compound & symmetry & theory & result \\
\hline
triclinic HgAuO2 & P-1 & DFT (r2SCAN) & mean Bader charge (Hg) 1.00 e; mean Bader charge (Au) 0.81 e; mean Bader charge (O) -0.91 e \\
monoclinic Sc3HfZr2N6 & C2/m & DFT (r2SCAN) & mean Bader charge (Sc) 1.79 e; mean Bader charge (Hf) 2.18 e; mean Bader charge (Zr) 2.07 e; mean Bader charge (N) -1.95 e \\
orthorhombic TlCdPuTe3 & Cmcm & r2SCAN+rVV10 & mean Bader charge (Tl) 0.53 e; mean Bader charge (Cd) 0.44 e; mean Bader charge (Pu) 1.57 e; mean Bader charge (Te) -0.85 e \\
orthorhombic C16H16CaO5S & Cmc21 & r2SCAN+rVV10 & mean Bader charge (Ca) 1.67 e; mean Bader charge (H) 0.08 e; mean Bader charge (C) 0.15 e; mean Bader charge (O) -1.32 e; mean Bader charge (S) 1.26 e \\
C30H30O6S2 & C2 & r2SCAN+rVV10 & mean Bader charge (C) 0.09 e; mean Bader charge (H) 0.06 e; mean Bader charge (O) -1.21 e; mean Bader charge (S) 1.37 e \\
orthorhombic Ba2Pd3Sn5 & Ibam & DFT (r2SCAN) & mean Bader charge (Ba) 1.25 e; mean Bader charge (Pd) -0.83 e; mean Bader charge (Sn) 0.00 e \\
triclinic C16H12N8S2 & P-1 & r2SCAN+rVV10 & mean Bader charge (C) 0.36 e; mean Bader charge (H) 0.16 e; mean Bader charge (N) -1.03 e; mean Bader charge (S) 0.30 e \\
monoclinic Tl(HF)2(AsF6)F2 & P21/c & r2SCAN+rVV10 & mean Bader charge (Tl) 2.05 e; mean Bader charge (As) 3.27 e; mean Bader charge (H) 0.77 e; mean Bader charge (F) -0.68 e \\
UNbB4 & P6/mmm & DFT (r2SCAN) & mean Bader charge (U) 1.18 e; mean Bader charge (Nb) 1.47 e; mean Bader charge (B) -0.66 e \\
BaAu2Sn & R-3m & DFT (r2SCAN) & mean Bader charge (Ba) 1.38 e; mean Bader charge (Au) -0.83 e; mean Bader charge (Sn) 0.29 e \\
orthorhombic CsB5O8 & Pnma & DFT (r2SCAN) & mean Bader charge (Cs) 0.92 e; mean Bader charge (B) 2.44 e; mean Bader charge (O) -1.64 e \\
hexagonal Cs2Co3S4 & P63/mmc & DFT (r2SCAN) & mean Bader charge (Cs) 0.80 e; mean Bader charge (Co) 0.58 e; mean Bader charge (S) -0.84 e \\